DFT results

modified-fluorite ruthenium dioxide | rVV10 | unit-cell volume 118.7 Å³ | number of formula units Z 4
CuInGeTe$_3$Se (space group No. 1) | PET-OMAD-S (machine-learned potential) | unit cell volume 198.5 Å³ | number of atoms in the cell 7